First-principles data

With PBE, we obtain for potassium tin oxide (K<sub>2</sub>Sn<sub>2</sub>O<sub>3</sub>) (I2<sub>1</sub>3) a magnetization M of 0.00 μB/atom.